Task: estimate the PBE+D3(BJ) result for WMo2VTeO7 (Cm).
Answer: unit cell volume 315.7 Å³ and number of formula units Z 2

Task: estimate the GGA-PBEsol result for Al3BN3Sb (Amm2).
Answer: unit cell volume 209.2 Å³ and number of formula units Z 2

Q: What does GGA-PBEsol give for Li2In2Se3Te (C2)?
A: The unit cell volume (16 atoms) is 437.0 Å³.

Task: estimate the r²SCAN+rVV10 result for InAlNbSe5 (C2).
Answer: unit cell volume (Z = 8) 1672 Å³

Task: estimate the r²SCAN result for Pd5PtSn4 (Immm).
Answer: unit cell volume (Z = 2) 369.2 Å³

Q: What does PET-OMat-S (machine-learned potential) give for Ag2CuSn (P3m1)?
A: The unit cell volume (4 atoms) is 74.35 Å³ and the volume per atom is 18.59 Å³.

Task: estimate the PET-OMAD-S (machine-learned potential) result for RuAl6Si2 (P-62m).
Answer: unit cell volume (9 atoms) 141.1 Å³

Q: What does GGA-PBE give for PbHgS2 (P3m1)?
A: The unit cell volume (Z = 1) is 125.3 Å³ and the volume per atom is 31.32 Å³.

Task: estimate the GGA-PBE result for L12 LuPd3.
Answer: unit cell volume (4 atoms) 68.24 Å³

Q: What does PET-OMAD-S (machine-learned potential) give for SiPt (Pmma)?
A: The unit cell volume is 56.75 Å³, the number of formula units Z is 2 and the volume per atom is 14.19 Å³.

Q: What does OFR2 give for CuZn2Al (Pmm2)?
A: The unit cell volume is 53.72 Å³, the number of formula units Z is 1 and the volume per atom is 13.43 Å³.

Q: What does SOGGA11 give for MoRu2Ni2 (Fmm2)?
A: The unit cell volume is 265.1 Å³ and the number of atoms in the cell is 20.

Q: What does LDA give for TaCoNi (Cmcm)?
A: The unit cell volume (Z = 4) is 147.1 Å³.

Task: estimate the PET-OMat-S (machine-learned potential) result for Pd2SnSb (Amm2).
Answer: unit cell volume 158.1 Å³, number of formula units Z 2 and volume per atom 19.76 Å³

Q: What does r²SCAN+rVV10 give for hydrohalite (NaCl·2H2O)?
A: The unit cell volume (Z = 4) is 365.8 Å³ and the volume per atom is 11.43 Å³.

Q: What does r²SCAN+D3(BJ) give for C4H12F4O2Se2Sn2 (P-1)?
A: The unit cell volume is 306.0 Å³ and the number of atoms in the cell is 26.